Computed values

Q: What does HSE06+SOC give for PdS4Se2Ta2 (#12)?
A: The undoped thermopower S at room temperature with relaxation time inversely proportional to the DOS is 76 μV/K, the undoped thermopower S at 600 K with relaxation time inversely proportional to the DOS is 67 μV/K and the undoped thermopower S at 900 K with relaxation time inversely proportional to the DOS is 62 μV/K.

Task: estimate the r²SCAN+SOC result for CaCu4P2 (#136) (remark: The undoped crystal's own electrons and holes change the coefficient by 10 μV/K or more up to 10²¹ per cm³ at 300 K, up to 10²¹ at 600 K and up to 10²¹ at 900 K, and the second set's often at heavier doping and lower temperature too. Those values, of which some even have their sign reversed, hang on the overlap, and on giving electrons and holes the same relaxation time. r2SCAN can close a real gap).
Answer: undoped thermopower S at room temperature with relaxation time inversely proportional to the DOS -10 μV/K, undoped thermopower S at 600 K with relaxation time inversely proportional to the DOS -12 μV/K and undoped thermopower S at 900 K with relaxation time inversely proportional to the DOS -12 μV/K

Q: What does r²SCAN+SOC give for ZnRh2O4 (Fd-3m) (remark: The undoped crystal's own electrons and holes change the coefficient by 10 μV/K or more up to 10¹⁸ per cm³ at 900 K, and the second set's often at heavier doping and lower temperature too. Those values hang on the gap, and on giving electrons and holes the same relaxation time. r2SCAN usually makes a gap too narrow. HSE06 gives these bands a gap of 2.92 eV)?
A: The undoped thermopower S at 900 K with relaxation time inversely proportional to the DOS is -790 μV/K.

Q: What does r²SCAN+SOC give for B2C2La (#127) (remark: The undoped crystal's own electrons and holes change the coefficient by 10 μV/K or more up to 10²¹ per cm³ at 300 K, up to 10²¹ at 600 K and up to 10²¹ at 900 K, and the second set's often at heavier doping and lower temperature too. Those values, of which some even have their sign reversed, hang on the overlap, and on giving electrons and holes the same relaxation time. r2SCAN can close a real gap)?
A: The undoped thermopower S at room temperature with relaxation time inversely proportional to the DOS is 2 μV/K, the undoped thermopower S at 600 K with relaxation time inversely proportional to the DOS is 3 μV/K and the undoped thermopower S at 900 K with relaxation time inversely proportional to the DOS is 3 μV/K.